Computed values

| formula | symmetry | theory | result |
|---|---|---|---|
| La6Si2SbTe3 | C2/m | r²SCAN+rVV10 | states at Fermi level with spin-orbit coupling 0.24 per eV per atom |
| Ta4RhC2 | Cmcm | DFT (r2SCAN) | states at Fermi level with spin-orbit coupling 0.46 per eV per atom; cohesive energy with spin-orbit coupling 7.84 eV/atom |
| CrPd5Te | P4/mmm | DFT (r2SCAN) | states at Fermi level with spin-orbit coupling 0.68 per eV per atom |
| La2SnGe2 | P4/mbm | DFT (r2SCAN) | states at Fermi level with spin-orbit coupling 0.43 per eV per atom |
| Mg2Pt2Al3 | C2/m | DFT (r2SCAN) | states at Fermi level with spin-orbit coupling 0.24 per eV per atom; cohesive energy with spin-orbit coupling 4.32 eV/atom |
| Sr8IrAu2 | C2/m | r²SCAN+rVV10 | states at Fermi level with spin-orbit coupling 0.69 per eV per atom |
| Y3HfP4 | Cmmm | DFT (r2SCAN) | states at Fermi level with spin-orbit coupling 0.20 per eV per atom; cohesive energy with spin-orbit coupling 5.73 eV/atom |
| Ru2TiSn | P4/mmm | DFT (r2SCAN) | states at Fermi level with spin-orbit coupling 0.02 per eV per atom |
| AgAuTe2Se2 | P2/c | r²SCAN+rVV10 | states at Fermi level with spin-orbit coupling 0.05 per eV per atom |
| Ca3Au4Al2 | C2/m | DFT (r2SCAN) | states at Fermi level with spin-orbit coupling 0.49 per eV per atom |
| CaPt5Ge2 | Immm | DFT (r2SCAN) | states at Fermi level with spin-orbit coupling 0.32 per eV per atom |
| Mg2AuAl3 | P63/mmc | DFT (r2SCAN) | states at Fermi level with spin-orbit coupling 0.25 per eV per atom |
| Ca6Au2In | Immm | DFT (r2SCAN) | states at Fermi level with spin-orbit coupling 0.63 per eV per atom |
| HfNbMo | I4mm | DFT (r2SCAN) | states at Fermi level with spin-orbit coupling 1.23 per eV per atom |
| MgPd6Pt2 | P4_2/mnm | DFT (r2SCAN) | states at Fermi level with spin-orbit coupling 1.09 per eV per atom |
| TaNi4Ir | F-43m | DFT (r2SCAN) | states at Fermi level with spin-orbit coupling 0.66 per eV per atom; cohesive energy with spin-orbit coupling 5.68 eV/atom |
| Ti3NbSn2N2 | P3m1 | DFT (r2SCAN) | states at Fermi level with spin-orbit coupling 0.58 per eV per atom |
| AuInSn | Pnma | DFT (r2SCAN) | states at Fermi level with spin-orbit coupling 0.32 per eV per atom |
| Nb3WIr4 | Pmmm | DFT (r2SCAN) | states at Fermi level with spin-orbit coupling 0.69 per eV per atom; cohesive energy with spin-orbit coupling 7.04 eV/atom |
| Mg4MnPt15 | P4/mmm | DFT (r2SCAN) | states at Fermi level with spin-orbit coupling 0.88 per eV per atom; cohesive energy with spin-orbit coupling 4.94 eV/atom |
| Ba5Ag2AuO | Cmc2_1 | DFT (r2SCAN) | states at Fermi level with spin-orbit coupling 0.63 per eV per atom |
| RbPdPbBi | R3m | r²SCAN+rVV10 | states at Fermi level with spin-orbit coupling 0.23 per eV per atom |
| Hg2PaCl5 | I4/mmm | r²SCAN+rVV10 | states at Fermi level with spin-orbit coupling 0.64 per eV per atom |
| LaPtSb | P3m1 | r²SCAN+rVV10 | states at Fermi level with spin-orbit coupling 0.40 per eV per atom |
| BiNi4O8 | R-3 | r²SCAN+U | states at Fermi level with spin-orbit coupling 0.05 per eV per atom |
| Ba6Ge2I3Cl | C2/m | r²SCAN+rVV10 | states at Fermi level with spin-orbit coupling 0.13 per eV per atom |
| Zr4IrCu3 | R-3m | DFT (r2SCAN) | states at Fermi level with spin-orbit coupling 0.82 per eV per atom; cohesive energy with spin-orbit coupling 5.41 eV/atom |
| TlS | R-3m | r²SCAN+rVV10 | states at Fermi level with spin-orbit coupling 0.07 per eV per atom |
| TiRhSn | P-62m | DFT (r2SCAN) | states at Fermi level with spin-orbit coupling 0.35 per eV per atom |
| Ba2CuSe2I2 | I4/mmm | r²SCAN+rVV10 | states at Fermi level with spin-orbit coupling 0.17 per eV per atom |
| BaSr2Ga2Sn2 | Immm | DFT (r2SCAN) | states at Fermi level with spin-orbit coupling 0.28 per eV per atom |
| Y3Rh9Sn3As2 | P-62m | DFT (r2SCAN) | states at Fermi level with spin-orbit coupling 0.40 per eV per atom |